First-principles data

In2Al3PAs4 (Imm2), +2% biaxial strain parallel to (001) by HSE06 → computed direct gap Eg,dir 1.857 eV
RbSbTe2 (R3m), in the KSbTe2 lattice by HSE03 → computed direct gap Eg,dir 1.521 eV
YKSe2 (P-3m1) by r2SCANh → computed direct gap Eg,dir 3.511 eV
Cd2HgBeTe4 (Cm) by PBEsol → computed direct gap Eg,dir 0.592 eV
TlPbBr3 (Cmcm), (110) surface, 12.4 Å film by HISS+SOC → computed direct gap Eg,dir 3.271 eV
Mg4ZnS4Se (P1) by PBEsol → computed direct gap Eg,dir 2.839 eV
C6H18Si2S (C2/c) by PBE0 → computed direct gap Eg,dir 6.733 eV
CdHgTeSe (Cm) by B1WC → computed direct gap Eg,dir 0.522 eV
Ag2Au2SnPbO4 (C2), +1% biaxial strain in the (001) plane, other dimensions held by TASK → computed direct gap Eg,dir 2.004 eV
Y2Sc2AlN5 (R3m), -1% strain applied along the [1-100] axis by evGW0@r2SCAN → computed direct gap Eg,dir 1.760 eV
C12H12S4 (P2_1/c) by MS0 → computed direct gap Eg,dir 1.993 eV
Ga3PAsSb (Imm2), in the Al3PAsSb lattice by HSE06 → computed direct gap Eg,dir 1.004 eV
ordered GaSe0.5S0.5 (P3m1), ε = +1.5% along [1-100], all other strain components zero by r2SCAN+D4 → computed direct gap Eg,dir 1.638 eV
HfSi3C4 (P-4m2) by N12-SX → computed direct gap Eg,dir 1.636 eV
Li2CaI4 (C2/m) by HSE06 → computed direct gap Eg,dir 5.119 eV
InAlO3 (R3m), -3.6% biaxial strain in the (11-20) plane, other dimensions held by r2SCAN0 → computed direct gap Eg,dir 5.934 eV